Computed values

barium zinc oxide (BaZn2O3) (space group Pna21, #33)
functional: r²SCAN
total spin moment: 0.00 μB per formula unit

C14 Tc2Lu
functional: r2SCAN+rVV10
total spin moment: 0.00 μB per formula unit